Al5PAs2Sb2 (Imm2)
functional: DFT (LDA)
unit-cell volume (20 atoms): 482.0 Å³

ThNI (P4/nmm)
functional: r2SCAN+D3(BJ)
unit-cell volume: 157.2 Å³
number of atoms in the cell: 6
volume per atom: 26.20 Å³

NiAs-type TiS
functional: PET-MAD-S 1.6 (machine-learned potential)
unit-cell volume (4 atoms): 59.65 Å³
volume per atom: 14.91 Å³

Pb3SeO4I2 (Amm2)
functional: MS-B86bl
unit-cell volume: 458.6 Å³
number of atoms in the cell: 20

Fe3CoSe4 (P-42m)
functional: DFT (r2SCAN)
unit-cell volume: 176.6 Å³
number of formula units Z: 1

Al2Zn2Y (I4/mmm)
functional: DFT (r2SCAN)
unit-cell volume (10 atoms): 181.4 Å³
volume per atom: 18.14 Å³

MnSb4O12 (P1)
functional: r2SCAN+U
unit-cell volume: 200.6 Å³
number of atoms in the cell: 17

SnHfSi2O8 (I-4m2)
functional: DFT (PBE)
unit-cell volume (Z = 2): 264.4 Å³

CuHfSc4 (P4/mmm)
functional: PET-OMat-S (machine-learned potential)
unit-cell volume (6 atoms): 131.0 Å³

Ni7Tb2Si3 (P6/mmm)
functional: DFT (PBE)
unit-cell volume: 334.3 Å³
number of atoms in the cell: 24
volume per atom: 13.93 Å³

CaLiP (Pnma)
functional: DFT (r2SCAN)
unit-cell volume (Z = 4): 228.0 Å³

MoTiKRbN4 (Pca21)
functional: DFT (r2SCAN)
unit-cell volume: 1127 Å³
number of atoms in the cell: 64
volume per atom: 17.61 Å³

Pd4AuGa (Cmmm)
functional: DFT (r2SCAN)
unit-cell volume: 182.9 Å³
number of formula units Z: 2

InPt8 (I4/mmm)
functional: MACE-MPA-0 (machine-learned potential)
unit-cell volume: 289.2 Å³
number of atoms in the cell: 18

GaPt2Ti (P63/mmc)
functional: BLYP
unit-cell volume (Z = 2): 138.2 Å³

CuBiKBr6 (C2)
functional: r2SCAN+U+rVV10
unit-cell volume: 599.2 Å³
number of atoms in the cell: 18

In5Au2Cs (Immm)
functional: DFT (r2SCAN)
unit-cell volume: 432.5 Å³
number of atoms in the cell: 16

SbB3S6 (P-1)
functional: r2SCAN+rVV10
unit-cell volume (Z = 2): 465.4 Å³

CdPb4TeSe4 (I4/m)
functional: GFN1-xTB (tight binding)
unit-cell volume (Z = 2): 536.5 Å³

ThMnBr (P-3m1)
functional: r2SCAN+rVV10
unit-cell volume (6 atoms): 165.9 Å³

TlCdN3O6 (R3)
functional: DFT (r2SCAN)
unit-cell volume (hexagonal axes): 458.9 Å³
number of atoms in the cell: 33
volume per atom: 13.91 Å³

pyrite-type PtP2
functional: PET-MAD-S 1.6 (machine-learned potential)
unit-cell volume: 188.3 Å³
number of formula units Z: 4

W (Im-3m)
functional: MS2
unit-cell volume (2 atoms): 31.22 Å³

RhNiCu6 (P4/mmm)
functional: DFT (PBEsol)
unit-cell volume (Z = 1): 92.11 Å³